## Ag2FeScO4 [P-3m1]
r2SCAN+U results
cell volume: 105.2 Å³
number of formula units Z: 1

## Pr3Fe4RhB2 [P4/mbm]
PBE results
cell volume: 338.6 Å³
number of formula units Z: 2

## HfZrFe2Cu [Cc]
PBEsol results
cell volume: 297.6 Å³
number of formula units Z: 4

## R-niobium pentoxide [C2/m]
PBEsol results
cell volume (14 atoms): 194.6 Å³

## Ga5AlN5As [Cm]
PBE results
cell volume: 318.0 Å³
number of atoms in the cell: 24

## Ti2C [Pnma]
SevenNet-l3i5 (machine-learned potential) results
cell volume: 159.7 Å³
number of atoms in the cell: 12

## La2ScN3 [C2/m]
r2SCAN results
cell volume (24 atoms): 384.7 Å³

## Rb2MgGeBr6 [Pc]
r2SCAN+rVV10 results
cell volume: 624.8 Å³
number of atoms in the cell: 20
volume per atom: 31.24 Å³